DFT results

- Ca2IrBe in No. 164: r²SCAN volume of the unit cell 90.00 Å³, number of formula units Z 1
- HfSiO in Cmcm: r²SCAN unit cell volume 169.8 Å³, number of formula units Z 4, volume per atom 14.15 Å³
- Ba6As3P in No. 14: r²SCAN+rVV10 volume of the unit cell 799.4 Å³, number of formula units Z 2
- InGaSe2 in R3m: PET-MAD-S 1.6+D3(BJ) (machine-learned potential) cell volume (hexagonal axes) 320.4 Å³, number of formula units Z 3